[HSE06 with spin–orbit coupling] MgGeSe2 (P-3m1), holes: maximum PF/τ at 300 K = 18 ×10¹⁰ W/(m K² s), maximum PF/τ at 600 K = 40 ×10¹⁰ W/(m K² s), maximum PF/τ at 900 K = 64 ×10¹⁰ W/(m K² s)
[r²SCAN with spin–orbit coupling] GaBa₂HP₄O₁₄ (P-1), electrons in the conduction band: maximum PF/τ at 300 K = 2.9 ×10¹⁰ W/(m K² s), maximum PF/τ at 600 K = 7.9 ×10¹⁰ W/(m K² s), maximum PF/τ at 900 K = 13 ×10¹⁰ W/(m K² s)
[HSE06 with spin–orbit coupling] T-yttrium orthotantalate, hole-type charge carriers: maximum PF/τ at 300 K = 23 ×10¹⁰ W/(m K² s), maximum PF/τ at 600 K = 37 ×10¹⁰ W/(m K² s), maximum PF/τ at 900 K = 39 ×10¹⁰ W/(m K² s)
[r²SCAN with spin–orbit coupling] Na2CaP2O7 (P-1), electrons: maximum PF/τ at 300 K = 3.0 ×10¹⁰ W/(m K² s), maximum PF/τ at 600 K = 8.4 ×10¹⁰ W/(m K² s), maximum PF/τ at 900 K = 15 ×10¹⁰ W/(m K² s)
[HSE06 with spin–orbit coupling] Ca3WO6 (P21/c), electrons: maximum PF/τ at 300 K with a Seebeck coefficient of at least 100 μV/K in magnitude = 8.0 ×10¹⁰ W/(m K² s)
[HSE06 with spin–orbit coupling] SnSbBS₄ (P2₁), electrons in the conduction band: maximum PF/τ at 300 K with a Seebeck coefficient of at least 100 μV/K in magnitude = 9.1 ×10¹⁰ W/(m K² s)
[r²SCAN with spin–orbit coupling] Ba₃RhC₃N₃ (P6₃/m), electrons in the conduction band (remark: The undoped crystal's own electrons and holes change the coefficient by 10 μV/K or more up to 10¹⁸ per cm³ at 600 K and up to 10¹⁹ at 900 K, and the second set's often at heavier doping and lower temperature too. Those values hang on the gap, and on giving electrons and holes the same relaxation time. r2SCAN usually makes a gap too narrow. HSE06 gives these bands a gap of 0.97 eV): maximum PF/τ at 300 K = 4.0 ×10¹⁰ W/(m K² s), maximum PF/τ at 600 K = 11 ×10¹⁰ W/(m K² s), maximum PF/τ at 900 K = 18 ×10¹⁰ W/(m K² s)